compound; space group; system; method; result
rhombohedral Pt₉Y₂La; No. 166; -; r²SCAN; bulk resistivity times mean free path along the axis where the product is largest 22.0 ×10⁻¹⁶ Ω m²
monoclinic strontium metatantalate; No. 12; (010) surface, 5.8 Å thick layer; MACE-MPA-0+D3(BJ) (machine-learned potential); surface energy per unit area 1.0 J/m²
orthorhombic ZnAuY; No. 62; -; PET-OMAD-S (machine-learned potential); "shear modulus (VRH average) 24.37 GPa; Hill-averaged Young's modulus 67.02 GPa; largest normal-mode wavenumber at the simulation cell's Brillouin-zone center 198.6 cm^-1; Poisson's ratio (Voigt–Reuss–Hill average) 0.375; aggregate compressional wave velocity VP 3.523 km/s; isotropic aggregate VS 1.575 km/s"
orthorhombic CrPS₃; No. 62; -; r2SCAN+rVV10; "Vzz at the Cr nucleus 0.61 ×10²¹ V/m²; asymmetry parameter η of the Cr EFG tensor 0.13; absolute value of the nuclear quadrupole coupling constant of chromium 2.23 MHz; max. NQR freq. (Cr) 1.12 MHz; Vzz at the P nucleus -11.0 ×10²¹ V/m²; asymmetry parameter η of the P EFG tensor 0.12"